Simulation summary

formula & space group & system & method & remark & result \\
\hline
Ba$_3$NiN$_2$O & P4/mmm, #123 & - & SevenNet-l3i5 (machine-learned potential) & - & V/N 22 Å^3/atom \\
Cu2HgSnTe4 & I-42m & electrons & r2SCAN + SOC & The undoped crystal's own electrons and holes change the coefficient by 10 μV/K or more up to 10¹⁹ per cm³ at 300 K, up to 10²⁰ at 600 K and up to 10²⁰ at 900 K, and the second set's often at heavier doping and lower temperature too. Those values hang on the overlap, and on giving electrons and holes the same relaxation time. r2SCAN can close a real gap. HSE06 gives these bands a gap of 0.19 eV & maximum power factor divided by relaxation time at 300 K 2.2 ×10¹⁰ W/(m K² s); maximum power factor divided by relaxation time at 600 K 8.2 ×10¹⁰ W/(m K² s); maximum power factor divided by relaxation time at 900 K 16 ×10¹⁰ W/(m K² s) \\
CeIrGe$_3$ & I4mm, #107 & - & r2SCAN & - & magnitude of the Ce spin magnetic moment with spin-orbit coupling 0.95 Bohr magnetons \\
BiTeCl & P6$_3$mc, #186 & T/K = 600 & r2SCAN+rVV10 & - & third-order force as a percentage of the second-order force for classical thermal displacements 28; Γ$_{4ph}$ as a percentage of Γ$_{total}$ for heat-carrying phonons 21; percentage of lattice thermal conductivity from wave-like tunnelling 8 \\
K$_2$BiCuTe$_3$ & P2$_1$2$_1$2$_1$, #19 & temperature: 300 & Boltzmann equation in PET-MAD, on a structure that the potential relaxed and DFT didn't & - & mean frequency-normalised phonon linewidth at 300 K from MLIP-based Boltzmann transport 14.06 % \\
Ni$_4$PdPt & Pmmm, #47 & - & r2SCAN & - & site-projected magnetic moment of Pd 0.30 Bohr magnetons; site-projected magnetic moment of Pt 0.38 Bohr magnetons \\
Sc$_3$IrZn$_3$Ge$_2$ & P-62m, #189 & - & PBEsol + SOC & - & resistivity ρ at 300 K 51 micro-ohm cm \\
NiGeTeO$_6$ & P-31c, #163 & - & r2SCAN+U & - & V/N 11 Å^3/atom \\
Mg$_2$ZnTeO$_6$ & R3, #146 & - & r2SCAN & signs depend on the cell's orientation & Pockels coefficient r$_{33}$ 3.86 pm/V; Pockels coefficient r$_{13}$ 1.03 pm/V; Pockels coefficient r$_{11}$ -0.68 pm/V; Pockels coefficient r$_{51}$ 0.68 pm/V; Pockels coefficient r$_{41}$ 0.31 pm/V; Pockels coefficient r$_{22}$ -0.07 pm/V \\
Rb$_4$AuCl$_3$ & Cmmm, #65 & - & r2SCAN + SOC & - & valence-band spin-splitting energy 0.00 meV; valence-band linear Rashba/Dresselhaus spin-splitting coefficient 0.00 eV Å; magnitude of the conduction-band spin splitting 0.00 meV; spin-splitting coefficient α$_{CB}$ 0.00 eV Å \\
Ba$_3$Ag$_4$Al$_7$ & C2/m, #12 & - & r2SCAN & - & ε$_2$ at 0.5 eV excluding the intraband (Drude) term 52; ε$_2$ at 0.75 eV excluding the intraband (Drude) term 40; ε$_2$ at 1 eV excluding the intraband (Drude) term 40; ε$_2$ at 1.25 eV excluding the intraband (Drude) term 32; ε$_2$ at 1.5 eV excluding the intraband (Drude) term 24; ε$_2$ at 2 eV excluding the intraband (Drude) term 20 \\
SrB$_5$O$_7$F$_3$ & Cmc2$_1$, #36 & T/K = 600 & r2SCAN & - & third-order force as a percentage of the second-order force for classical thermal displacements 16 \\
Rb2B2P2O9 & P-1 & - & r2SCAN & - & distance to the convex hull 0.0 meV/atom; cohesion energy 5.59 eV per atom; crystallographic density D$_x$ 3.39 g/cm³ \\
HfC/SiGe(110) & - & - & r2SCAN & - & interfacial energy σ 0.95 J m-2 \\
amorphous Al80B20 oxynitride with 13% N & - & - & r2SCAN+rVV10 & a learned potential made the glass & dens. 2.991 g/cm³; E 153.320 GPa; average cation coordination 4.220; average distance between bonded atoms 1.757 Å; formation energy per atom -2.815 eV per atom \\
hexagonal BN(0001)/cubic FeSi(110) junction & - & - & r2SCAN+rVV10 & - & work of separation per unit area 0.37 J m-2; shortest interatomic distance across the interface 3.17 Å; interface dipole potential -0.58 eV \\